Within r2SCAN+rVV10, I4/mmm Sr4As2O(110) on F-43m ScPtSb(110) is found to have a separation work of 1.08 J/m^2, a shortest film–substrate distance of 2.71 Å and a dipole potential step across the interface of -2.53 eV.
Within r2SCAN+rVV10, a film of P-6m2 TaN(10-11) on P21/m Y2S3(10-1) (remark: this method failed a lab check: work of separation) is found to have a separation work of 2.27 J/m^2.
Within r2SCAN+rVV10, P-4m2 Ga2AsP(100) [zincblende (110)] on I-42d CuGaS2(101) is found to have a separation work of 0.77 J/m^2, a shortest film–substrate distance of 2.15 Å and a dipole potential step across the interface of -0.35 eV.
Within r2SCAN+rVV10, a film of Fd-3m ZrW2(111) on P63/mmc Ti2AlC(0001) is found to have a separation work of 5.88 J/m^2, a shortest film–substrate distance of 2.80 Å and a contact potential difference (CPD) of 0.31 eV.
Within r2SCAN+rVV10, P21/c Ag2SiS3(10-1) on P63mc ZnO(0001)A is found to have a separation work of 1.09 J/m^2, a shortest film–substrate distance of 1.61 Å and a dipole potential step across the interface of 0.824 eV.
Within r2SCAN+rVV10, a film of Cmcm CaSO4(001) on F-43m AlP(110) is found to have a separation work of 0.21 J/m^2, a shortest film–substrate distance of 1.96 Å and a dipole potential step across the interface of -0.85 eV.
Within r2SCAN+rVV10, Pt(001)/ZnTiO3(0001) (remark: this method failed a lab check: a work of adhesion's change between two substrates) is found to have an ideal work of separation (W_sep) of 1.24 J/m^2, an adhesion energy Wad (capped at twice the metal's surface energy) of 1.24 J/m^2 and a wetting angle of 120 deg.
Within r2SCAN+rVV10, Fm-3m MgO(100) on I4/mmm Ba3In2O6(001) is found to have a separation work of 0.814 J/m^2, a shortest film–substrate distance of 2.12 Å and a dipole potential step across the interface of 1.37 eV.
Within r2SCAN+rVV10, a film of I4/mmm In(101) on P4/nmm Bi2OS2(001) (remark: this method failed a lab check: work of separation) is found to have a separation work of 0.486 J/m^2.
a film of Ibam Ba2ZnAs2(010) on Fm-3m NaCl(110) was studied in r2SCAN+rVV10, where its separation work equals 0.464 J/m^2, its shortest film–substrate distance equals 2.86 Å and its dipole potential step across the interface equals -0.569 eV.
In(101)/CaF2(110) was studied in r2SCAN+rVV10 (remark: this method failed a lab check: a work of adhesion's change between two substrates), where its ideal work of separation (W_sep) equals 0.420 J/m^2, its adhesion energy Wad (capped at twice the metal's surface energy) equals 0.416 J/m^2 and its wetting angle equals 101 deg.
Within r2SCAN+rVV10, a film of I4/mmm Sr2ZnN2(001) on I-43m Ca4Al6O13(100) is found to have a separation work of 1.52 J/m^2, a shortest film–substrate distance of 1.81 Å and a dipole potential step across the interface of -0.0623 eV.
Within r2SCAN+rVV10, a film of Fdd2 PtF4(100) on P63/mmc GaS(0001) is found to have a separation work of 0.39 J/m^2 and a shortest film–substrate distance of 2.77 Å.
Within r2SCAN+rVV10, R-3m CaGa2As2(10-14) on R-3 Te4O9(0001) is found to have a separation work of 0.78 J/m^2, a shortest film–substrate distance of 2.13 Å and a dipole potential step across the interface of -0.94 eV.
Within r2SCAN+rVV10, a film of P4/nmm PbClF(001) on F-43m InSb(100) is found to have a separation work of 0.224 J/m^2, a shortest film–substrate distance of 3.00 Å and a dipole potential step across the interface of -0.0595 eV.
a film of I-4 Ni3P(100) on I4/mmm Sr2TiO4(001) was studied in r2SCAN+rVV10 (remark: this method failed a lab check: work of separation), where its separation work equals 1.47 J/m^2.
Within r2SCAN+rVV10, a film of I4/mcm Ta2Si(112) on P42/nmc ZrO2(100), coincidence cell 2 (remark: this method failed a lab check: work of separation) is found to have a separation work of 2.09 J/m^2.
a film of P4/nmm LaCuOS(102) on Pbam PbZrO3(100) was studied in r2SCAN+rVV10, where its separation work equals 1.35 J/m^2, its shortest film–substrate distance equals 2.11 Å and its dipole potential step across the interface equals -0.02 eV.
P-6m2 NbN(10-10) on P-4m2 HgCdTe2(001) [zincblende (100)] was studied in r2SCAN+rVV10 (remark: this method failed a lab check: work of separation), where its separation work equals 0.337 J/m^2.
Within r2SCAN+rVV10, a film of Fm-3m TiC(100) on Fm-3m MgO(100) (remark: this method failed a lab check: work of separation) is found to have a separation work of 2.31 J/m^2.
P6/mmm TaB2(10-12) on Fdd2 Sr3As4(010) was studied in r2SCAN+rVV10 (remark: this method failed a lab check: work of separation), where its separation work equals 2.18 J/m^2.
I4/mmm XeF2(101) on Pmc21 ScAlN2(110) [wurtzite (10-10)] was studied in r2SCAN+rVV10, where its separation work equals 2.10 J/m^2, its shortest film–substrate distance equals 1.68 Å and its dipole potential step across the interface equals 2.28 eV.
Within r2SCAN+rVV10, a film of P6/mmm TaB2(10-11) on Fm-3m MgO(100) (remark: this method failed a lab check: work of separation) is found to have a separation work of 0.964 J/m^2.
a film of Pm-3m ScPd3(110) on Fd-3m ZnAl2O4(110) was studied in r2SCAN+rVV10 (remark: this method failed a lab check: work of separation), where its separation work equals 2.26 J/m^2.